Computed values

r2SCAN predicts that Zr₃SiB₅ [P3̄m1] has a conventional cell volume (Z = 2) of 208.3 Å³ and a volume per atom of 11.57 Å³. PET-OMAD-S+D3(BJ) (machine-learned potential) gives AlSBr [P2₁/m] (remark: doubtful: it relaxed to a cell whose proportions differ from the given one's by over 8%) a unit cell volume of 144.6 Å³ and a number of formula units Z of 2. PET-OMAD-S (machine-learned potential) gives GaTlAu [Imma] a unit cell volume of 248.2 Å³ and a number of atoms in the cell of 12. HSE06 gives Cu₄RuTa [F4̄3m] a unit cell volume (Z = 4) of 304.3 Å³ and a volume per atom of 12.68 Å³. r²SCAN+rVV10 gives C₁₈H₁₄N₂O₃S [P1̄] a conventional cell volume (Z = 2) of 707.6 Å³ and a volume per atom of 9.310 Å³. PBEsol gives In₂AlGa₂As₅ [R3m] a cell volume (hexagonal axes, 30 atoms) of 746.0 Å³. MACE-MPA-0 (machine-learned potential) gives ZnCo₂ZrHf [Imm2] a cell volume V (Z = 2) of 157.1 Å³. AM05 gives WAl [Fd-3m] a unit-cell volume (16 atoms) of 236.6 Å³. r²SCAN+rVV10 gives Mn₂Te₂Se [C2/m] a cell volume of 478.8 Å³ and a number of formula units Z of 4. r²SCAN+D3(BJ) predicts that orthorhombic copper germanate [Pmma] (remark: not the ground state) has a volume of the conventional unit cell of 117.4 Å³ and a number of atoms in the cell of 10. LDA gives AuKRbP [P2₁/m] a unit cell volume (Z = 2) of 216.7 Å³. r2SCAN gives GaFeMg [Cmcm] a unit-cell volume (Z = 8) of 370.8 Å³ and a volume per atom of 15.45 Å³. r2SCAN gives InCdCrF₆ [P312] a volume of the conventional unit cell of 154.4 Å³ and a number of atoms in the cell of 9. PBEsol gives TaTiC₂ [Fd3̄m] a cell volume V of 670.7 Å³, a number of atoms in the cell of 64 and a volume per atom of 10.48 Å³. r2SCAN predicts that ZrAg₂F₈ [P3̄m1] has a cell volume V (11 atoms) of 165.6 Å³ and a volume per atom of 15.05 Å³. PBEsol gives orthorhombic dicobalt phosphide a cell volume of 122.6 Å³ and a number of formula units Z of 4. MACE-MPA-0 (machine-learned potential) predicts that HfIr3 [Pm-3m] has a cell volume of 62.68 Å³, a number of formula units Z of 1 and a volume per atom of 15.67 Å³. HSE06+D3 gives GaSF [Amm2] a volume of the conventional unit cell of 123.8 Å³ and a number of formula units Z of 2. rMS-RPBEl gives GaNiV [P6₃/mmc] a volume of the unit cell of 75.64 Å³, a number of atoms in the cell of 6 and a volume per atom of 12.61 Å³. EAM (force field) gives CuPtCo₅ [I4mm] a cell volume V of 164.2 Å³ and a number of atoms in the cell of 14. PET-MAD-S 1.6 (machine-learned potential) gives B2 PdZn [Pm-3m] a volume of the conventional unit cell (Z = 1) of 27.88 Å³. PBEsol+U gives ZnHgMg₂Te₃S [Cm] a cell volume V of 468.5 Å³, a number of formula units Z of 2 and a volume per atom of 29.28 Å³. AM05 predicts that SnRb₂ClI₅ [I4mm] has a cell volume V of 788.5 Å³ and a number of formula units Z of 2. SCAN predicts that alpha-cesium bifluoride has a unit-cell volume (Z = 4) of 286.7 Å³ and a volume per atom of 17.92 Å³.